DFT results

formula  space group  case  method  remark  result
Ca₃PtIn₅  P6̄2m, no. 189  -  r2SCAN meta-GGA  -  5d orbital population per Pt atom (occupied states) 9.1; mean energy of the filled platinum 5d states measured from the Fermi level -3.15 eV; 5s orbital population per In atom (occupied states) 1.3; mean energy of the filled indium 5s states measured from the Fermi level -5.56 eV; 5p orbital population per In atom (occupied states) 2.5; mean energy of the filled indium 5p states measured from the Fermi level -2.27 eV
Cr₂MnPd₉  P4/mmm, no. 123  -  r2SCAN meta-GGA  -  3d orbital population per Cr atom (occupied states) 4.8; mean energy of the filled chromium 3d states measured from the Fermi level -1.83 eV; 3d orbital population per Mn atom (occupied states) 5.4; mean energy of the filled manganese 3d states measured from the Fermi level -3.22 eV; 4d orbital population per Pd atom (occupied states) 9.3; mean energy of the filled palladium 4d states measured from the Fermi level -2.77 eV
Ba₄Ge₂Bi₅  P2/m, no. 10  -  r²SCAN+rVV10  -  5p orbital population per Ba atom (occupied states) 6.0; mean energy of the filled barium 5p states measured from the Fermi level -13.87 eV; 4s orbital population per Ge atom (occupied states) 1.6; mean energy of the filled germanium 4s states measured from the Fermi level -8.14 eV; 4p orbital population per Ge atom (occupied states) 3.2; mean energy of the filled germanium 4p states measured from the Fermi level -2.37 eV
Ba₃Si₆O₁₂N₂  P3̄, no. 147  -  r2SCAN meta-GGA  -  crystallographic density D_x 4.18 g cm⁻³; E_hull (compound itself excluded from the hull) -14 meV/atom; E_coh 6.31 eV atom⁻¹
Sc₂HfNi₄Ge₄  Immm, no. 71  -  r2SCAN meta-GGA  -  d_NN(Ni–Ge) 2.38 Å; d_NN(Hf–Ge) 2.76 Å; d_NN(Sc–Ge) 2.78 Å
In₇Te₁₀  R32, no. 155  -  r²SCAN and r²SCAN+rVV10  signs depend on the cell's orientation  r11 (ionic) -0.39 pm/V; r41 (ionic) -0.98 pm/V
half-Heusler MgCuSn  -  -  r2SCAN meta-GGA  -  elastic constant C11 124 GPa; elastic constant C12 48.1 GPa; elastic constant C44 40.3 GPa
amorphous C42H29Si29 at 2.321 g/cm³  -  -  r²SCAN+rVV10  a learned potential made the glass  Cahill-Watson-Pohl minimum thermal conductivity at T = 300 K 1.7 W/mK; high-T Cahill-Watson-Pohl minimum thermal conductivity 2.6 W/mK; longitudinal sound velocity 9.49 km/s; v_T 5.79 km/s
amorphous SrTiO3  -  interstitial Ag, mean over sites  HSE06 hybrid DFT  this method missed its lab check; a learned potential made the glass  vertical transition level (-1 → 0) relative to the valence band maximum 2.78 eV; E_CBM − ε_vert(-1→0) 2.03 eV
GaN(101̄0) covered by ErAs  -  -  r²SCAN with HSE06 band edges  this method failed its lab check; 4f levels left out  barrier height Φ_Bn 1.05 eV; barrier height Φ_Bp 2.11 eV
Cs₃CaGe₂Br₉  P3̄m1, no. 164  -  HSE06 hybrid DFT  -  calculated bandgap energy 2.80 eV
FeC₂  Pmmn, no. 59  -  RPA@PBEsol  doubtful: it includes the strain energy of another functional's geometry  enthalpy of formation 0.57 eV atom⁻¹